Calculations on C<sub>2</sub>H<sub>6</sub>MgO<sub>6</sub> (P2<sub>1</sub>/c) with r²SCAN+rVV10 yield a highest lattice vibrational frequency of 3499 cm⁻¹, a highest longitudinal-optic mode frequency at the Brillouin zone centre of 3498 cm⁻¹, a phonon band centre of 999 cm⁻¹, a Debye temperature from the mean phonon frequency of 1917 K, a widest phononic band gap of 1301 cm⁻¹ and a zero-point vibrational energy (ZPVE) of 185.9 meV per atom.

With r2SCAN, we obtain for Cu<sub>12</sub>Sr (I4/mmm) a Fermi-level density of states of 0.30 per eV per atom.